Computed values

Within r²SCAN, Ti2Mn in Cmcm (remark: The state that began with all its spins parallel has moments of quite other sizes, and lies 60 meV per spin above this order in r2SCAN, which is far more than in the model. So its spins don't follow the model, and none of these values can be relied on) is found to have a mean field temperature of 265 K and a Curie Weiss temperature of 227 K.
Within r²SCAN, Be1 Mg1 Mo2 N4 in R3m is found to have a bulk modulus of 269 GPa.
Al1 Sc1 Te3 (010) in Ama2 (terminated by Te over Te and Al) was studied in r2SCAN+rVV10, where its surface energy equals 0.1 J/m2.
Within HSE06, NaZrVO5 in C2/c is found to have a calculated least direct gap of 4.08 eV and a calculated band gap with spin-orbit coupling of 4.07 eV.